Computed values

| Formula | Case | Functional | Remark | Energy of formation for net charge +3 with the electron chemical potential at the VBM [eV] | Energy of formation for net charge +1 with the electron chemical potential at the VBM [eV] | Energy of formation for net charge 0 with the electron chemical potential at the VBM [eV] | Energy of formation for net charge -1 with the electron chemical potential at the VBM [eV] |
|---|---|---|---|---|---|---|---|
| monoclinic hafnium dioxide | As replacing O (AsO), 4e (0.43, 0.17, 0.66), under optimal growth conditions for forming this defect | r2SCAN with HSE06 band edges | further charges may be stable | -3.76 | 1.36 | 4.82 | 8.24 |